DFT results

r2SCAN shifted to the HSE06 gap predicts that tetragonal SrCsH2F (No. 123) has an ordinary refractive index at 589 nm of 1.68 and a refractive index n_c at 589 nm of 1.67.
r2SCAN+rVV10 shifted to the HSE06 gap gives tetragonal MnZnTe2 (No. 115) an ordinary refractive index at 589 nm of 2.89 and a refractive index n_c at 589 nm of 2.93.
r2SCAN+rVV10 shifted to the HSE06 gap predicts that orthorhombic ReCsBrCl3 (No. 40) has a RI at 589 nm (along a) of 1.53, a refractive index n_b at 589 nm of 1.56 and a refractive index n_c at 589 nm of 2.13.
r2SCAN shifted to the HSE06 gap predicts that triclinic Li2K2SiO4 (No. 2) has a refractive index at 589 nm in a direction 28° from the b axis of 1.58, a refractive index for 589 nm light polarised at an angle of 15° to the a-axis of 1.59 and a refractive index (589 nm, 22° from c) of 1.60.